NpI3 in Cmcm, sheet, 1 layer by rVV10+SOC (remark: doubtful: the cells may be in different spin or electronic states, so their differences needn't come from the stated change) → maximum absolute m$_{orb}$ over all atomic sites 3.068 μB